First-principles data

With HSE12s, we obtain for Ge3Si5 (space group R3m) (+0.8% uniaxial strain along [0001]) (remark: without LO-TO splitting) a highest phonon wavenumber at q = 0 (without LO–TO splitting) of 507 cm-1.

With r2SCAN+rVV10, we obtain for a DyCl₃(021)/CeO₂(111) stack a work of separation of 0.45 J/m^2, a minimum atom–atom distance between film and substrate of 2.30 Å and an interface dipole (ID) of 1.26 eV.

With r2SCAN meta-GGA, we obtain for La₂Pd₂Al (space group Immm, No. 71) a calculated band gap Eg of 0.00 eV.

With PBEsol with the coupling to phonons, we obtain for ScZrTcRu (space group F4̄3m, No. 216) a Sommerfeld coefficient of 20.76 mJ/(mol K²).

With r2SCAN+rVV10, we obtain for AuInSb2 (space group P2/m) a C11 of 68.7 GPa, a C12 of 46.7 GPa, a C13 of 43.5 GPa, a C22 of 103 GPa, a C23 of 31.3 GPa and a C33 of 44.3 GPa.

With r2SCAN meta-GGA, we obtain for NpPu2As2N2 (space group C2/m) an E_form of -1.43 eV/atom.

Calculations on MgSeO₃ (magnesium selenite) (space group Pnma, No. 62) (T = 300 K) with r2SCAN meta-GGA yield a lattice thermal conductivity (κl) along [100] of 6.3 W/m-K, a lattice thermal conductivity along the b axis of 6.2 W/m-K and a lattice thermal conductivity along [001] of 6.0 W/m-K.

Calculations on Th7Co3 (space group P63mc) with r2SCAN meta-GGA yield an absorptive part of the interband relative permittivity at 3 eV of 17 and an absorptive part of the interband relative permittivity at 5 eV of 7.1.